First-principles data

VSbO5 (space group Cc) was studied in DFT (r2SCAN), where its conventional cell volume (Z = 4) equals 386.4 Å³. Within DFT (r2SCAN), CsCl-type RuSi (space group Pm-3m) is found to have a unit-cell volume (Z = 1) of 24.94 Å³. Within revPBE+D3(BJ), ordered In1.5Al1.5NAs2 (space group P3m1) is found to have a unit-cell volume (12 atoms) of 248.4 Å³. Within PBE+D3(BJ), Ca3SiO (space group Imma) is found to have a cell volume V of 412.8 Å³ and a number of atoms in the cell of 20. Within DFT (r2SCAN), SmMgTl (space group P-62m) is found to have a volume of the conventional unit cell (Z = 3) of 236.8 Å³. Nd3Ta2N6 (space group I4/mmm) was studied in DFT (PBE), where its cell volume V equals 326.5 Å³ and its number of atoms in the cell equals 22. TiN was studied in PW91, where its volume of the conventional unit cell (8 atoms) equals 76.74 Å³ and its volume per atom equals 9.593 Å³. Within DFT (PBE), BaSrMn2O6 (space group P4/mmm) (remark: not the ground state) is found to have a unit-cell volume of 120.5 Å³, a number of formula units Z of 1 and a volume per atom of 12.05 Å³. LaAgTi2O6 (space group P4/mmm) was studied in PBEsol+U, where its unit cell volume (10 atoms) equals 118.1 Å³. Rb3I2Br (space group Immm) was studied in r2SCAN+rVV10, where its cell volume V equals 549.4 Å³ and its number of formula units Z equals 2. Lu3GaN (space group Pm-3m) was studied in SevenNet-0 (machine-learned potential), where its cell volume V (Z = 1) equals 97.99 Å³. Within DFT (PBEsol), Pb2NCl (space group P-4m2) is found to have a unit cell volume (Z = 1) of 102.3 Å³. Cd4ZnTe5 (space group R3m) was studied in DFT (r2SCAN), where its volume of the conventional unit cell (hexagonal axes) equals 1017 Å³, its number of formula units Z equals 3 and its volume per atom equals 33.90 Å³. In2GaAlO6 (space group R3) was studied in SevenNet-l3i5 (machine-learned potential), where its volume of the unit cell (hexagonal axes) equals 330.9 Å³, its number of formula units Z equals 3 and its volume per atom equals 11.03 Å³. Within r2SCAN+rVV10, Ba4Al2TaNbO12 (space group I4/mmm) is found to have a volume of the conventional unit cell of 510.2 Å³, a number of formula units Z of 2 and a volume per atom of 12.75 Å³. Within DFT (r2SCAN), Na4GaTiGe2O8(PO4) (space group Cc) is found to have a conventional cell volume (84 atoms) of 1025 Å³ and a volume per atom of 12.20 Å³. Sc4GeSe3 (space group P2/c) was studied in PET-MAD-S 1.6 (machine-learned potential), where its cell volume (Z = 2) equals 331.7 Å³ and its volume per atom equals 20.73 Å³. Within r2SCAN+SOC, HfWN2 (space group P-6m2) is found to have a volume of the unit cell of 50.18 Å³, a number of atoms in the cell of 4 and a volume per atom of 12.55 Å³. Within PET-OMat-S (machine-learned potential), Hg2SeS (space group C2/m) is found to have a unit cell volume of 425.5 Å³ and a number of formula units Z of 4. Within DFT (r2SCAN), Cu2Ga2TeS3 (space group C2) is found to have a cell volume V of 329.1 Å³ and a number of formula units Z of 2. Within PET-OMat-S (machine-learned potential), CuMn2SnO6 (space group R3) is found to have a unit cell volume (hexagonal axes) of 336.2 Å³ and a number of atoms in the cell of 30. Within DFT (LDA), nitratine (NaNO3) is found to have a unit-cell volume (hexagonal axes, 30 atoms) of 341.1 Å³. Within r2SCAN+D3(BJ), C12H12Cl4N2Pt (space group P-1) is found to have a unit-cell volume of 354.8 Å³ and a number of formula units Z of 1. TaWS4 (space group Cm) was studied in rev-vdW-DF2, where its unit cell volume (12 atoms) equals 220.8 Å³ and its volume per atom equals 18.40 Å³. Hf6FeAl2 (space group P-62m) was studied in DFT (r2SCAN), where its volume of the conventional unit cell (9 atoms) equals 175.3 Å³ and its volume per atom equals 19.48 Å³. Within PBE+D3(BJ), zinc-blende AlAs (space group F-43m) is found to have a unit-cell volume of 182.5 Å³ and a number of formula units Z of 4. Within optB86b-vdW, KAl3(SO4)2(OH)6 (space group R-3m) is found to have a volume of the conventional unit cell (hexagonal axes, 78 atoms) of 730.9 Å³ and a volume per atom of 9.370 Å³. W5Ru3 (space group Pm) was studied in DFT (r2SCAN), where its unit-cell volume (8 atoms) equals 121.8 Å³. BaAuGe (space group P-6m2) was studied in DFT (PBEsol), where its volume of the conventional unit cell equals 81.65 Å³ and its number of atoms in the cell equals 3. MgRh2S4 (space group Fd-3m) was studied in DFT (PBEsol), where its unit cell volume (56 atoms) equals 1015 Å³. TiAl (space group Pnma) was studied in DFT (PBE), where its cell volume V equals 130.2 Å³, its number of formula units Z equals 4 and its volume per atom equals 16.28 Å³. Within hybrid DFT (HSE06), La4Zn4InGa3 (space group Pm) is found to have a unit-cell volume (12 atoms) of 283.0 Å³ and a volume per atom of 23.58 Å³.